DFT results

Task: estimate the a fit to the RPA's screening (on r2SCAN's bands) result for MnRhZr2Te2 (P-4m2).
Answer: inverse range of the screening 1.41 Å⁻¹

Q: What does a fit to the RPA's screening (on r2SCAN's bands) give for CaAl4O7 (C2/c)?
A: The inverse range of the screening is 1.37 Å⁻¹.

Q: What does a fit to the RPA's screening (on r2SCAN's bands) give for InAl2F9 (P-3c1)?
A: The inverse range of the screening is 1.46 Å⁻¹.

Task: estimate the a fit to the RPA's screening (on r2SCAN's bands) result for Sb2Si3S6 (P-1).
Answer: inverse range of the screening 1.19 Å⁻¹

Q: What does a fit to the RPA's screening (on r2SCAN's bands) give for TiGa5Sc3ZnO15 (C2/m)?
A: The inverse range of the screening is 1.40 Å⁻¹.

Q: What does a fit to the RPA's screening (on r2SCAN's bands) give for BiYTe3 (P21/m)?
A: The inverse range of the screening is 1.16 Å⁻¹.

Task: estimate the a fit to the RPA's screening (on r2SCAN's bands) result for AlSbO4 (Cmmm).
Answer: inverse range of the screening 1.48 Å⁻¹

Q: What does a fit to the RPA's screening (on r2SCAN's bands) give for AlIn3N4 (Pmn21)?
A: The inverse range of the screening is 1.33 Å⁻¹.

Q: What does a fit to the RPA's screening (on r2SCAN's bands) give for CNSF5 (Pnma)?
A: The inverse range of the screening is 1.43 Å⁻¹.

Task: estimate the a fit to the RPA's screening (on r2SCAN's bands) result for Mg4Ba4Li3K5H24 (R3m).
Answer: inverse range of the screening 1.19 Å⁻¹